Simulation summary

La2CoIn (space group P4/mmm) by r²SCAN -> average La Bader charge 1.14 e, average Co Bader charge -1.22 e, average In Bader charge -1.06 e
Y-Ag compound YAg2 (space group I4/mmm, No. 139) by r²SCAN -> average Y Bader charge 1.67 e, average Ag Bader charge -0.83 e
LaCuSnS3 (lanthanum copper tin sulfide) (space group Pnma, No. 62) by r²SCAN -> average La Bader charge 1.90 e, average Cu Bader charge 0.48 e, average Sn Bader charge 1.10 e, average S Bader charge -1.16 e
Rb2Zn3O4 (rubidium zinc oxide) (space group C2/c, No. 15) by r²SCAN -> average Rb Bader charge 0.82 e, average Zn Bader charge 1.22 e, average O Bader charge -1.33 e
CsHgUBr6 (space group P-31c) by r2SCAN+U -> average Cs Bader charge 0.90 e, average Hg Bader charge 0.06 e, average U Bader charge 2.29 e, average Br Bader charge -0.54 e
NaLiB2N2H10 (space group P-1, No. 2) by r2SCAN+rVV10 -> average Na Bader charge 0.88 e, average Li Bader charge 0.89 e, average B Bader charge 1.94 e, average N Bader charge -1.49 e, average H Bader charge -0.27 e
KCu(CO3)2 (space group R-3, No. 148) by r²SCAN -> average K Bader charge 0.89 e, average Cu Bader charge 1.53 e, average C Bader charge 2.37 e, average O Bader charge -1.20 e
Cs3PtO4 (cesium platinum oxide) (space group I4/mmm, No. 139) by r²SCAN -> average Cs Bader charge 0.86 e, average Pt Bader charge 1.38 e, average O Bader charge -0.99 e
Y7SbAs5 (space group Cmcm, No. 63) by r2SCAN+rVV10 -> average Y Bader charge 1.65 e, average Sb Bader charge -1.95 e, average As Bader charge -1.92 e
CaAuZn3 (space group Cmcm) by r²SCAN -> average Ca Bader charge 1.44 e, average Au Bader charge -1.25 e, average Zn Bader charge -0.06 e
RbGaBr4 (space group Pnma) by r2SCAN+rVV10 -> average Rb Bader charge 0.88 e, average Ga Bader charge 1.42 e, average Br Bader charge -0.57 e
Lu3GaSe2 (lutetium gallium selenide) (space group Immm, No. 71) by r²SCAN -> average Lu Bader charge 1.66 e, average Ga Bader charge -1.98 e, average Se Bader charge -1.50 e
AgBi2SnSe4 (silver bismuth tin selenide) (space group P2/m, No. 10) by r2SCAN+rVV10 -> average Ag Bader charge 0.37 e, average Bi Bader charge 0.97 e, average Sn Bader charge 0.87 e, average Se Bader charge -0.79 e
La3AsSe6 (space group Cmc21) by r2SCAN+rVV10 -> average La Bader charge 1.86 e, average As Bader charge 0.61 e, average Se Bader charge -1.03 e
BaPtSbO6 (space group P312, No. 149) by r²SCAN -> average Ba Bader charge 1.71 e, average Pt Bader charge 1.82 e, average Sb Bader charge 2.99 e, average O Bader charge -1.09 e
TiN (titanium nitride) (space group R3m, No. 160) by r²SCAN -> average Ti Bader charge 1.76 e, average N Bader charge -1.76 e
Ca-Cu-Zn-Al compound Ca2CuZn3Al4 (space group P-4m2, No. 115) by r²SCAN -> average Ca Bader charge 1.38 e, average Cu Bader charge -1.26 e, average Zn Bader charge -1.51 e, average Al Bader charge 0.76 e
C17H14ClFN2O (space group P-1, No. 2) by r2SCAN+rVV10 -> average C Bader charge 0.16 e, average H Bader charge 0.07 e, average O Bader charge -1.24 e, average N Bader charge -0.81 e, average Cl Bader charge -0.27 e, average F Bader charge -0.69 e
KNa(OH)2 (space group I4/mcm, No. 140) by r²SCAN -> average K Bader charge 0.83 e, average Na Bader charge 0.87 e, average O Bader charge -1.36 e, average H Bader charge 0.50 e
Y-Nb-Ga compound YNbGa (space group P4/nmm, No. 129) by r²SCAN -> average Y Bader charge 1.58 e, average Nb Bader charge 0.17 e, average Ga Bader charge -1.75 e
Co-Rh-Ga compound CoRh5Ga6 (space group Immm, No. 71) by r²SCAN -> average Co Bader charge -0.10 e, average Rh Bader charge -0.71 e, average Ga Bader charge 0.61 e
CaIrSi2 (space group Cmcm) by r²SCAN -> average Ca Bader charge 1.39 e, average Ir Bader charge -2.28 e, average Si Bader charge 0.45 e
C10H10Cl2N6O (space group P-1) by r2SCAN+rVV10 -> average C Bader charge 0.31 e, average H Bader charge 0.24 e, average O Bader charge -1.26 e, average N Bader charge -0.62 e, average Cl Bader charge -0.24 e
FeNiAl12 (space group Amm2) by r²SCAN -> average Fe Bader charge -4.61 e, average Ni Bader charge -3.74 e, average Al Bader charge 0.70 e